Computed values

DFT (r2SCAN) gives RbSnH3 (Pnma) an energy above hull of 23 meV/atom, a cohesive energy of 2.34 eV/atom, a density of 3.27 g/cm³ and a formation energy with spin-orbit coupling of -0.135 eV/atom.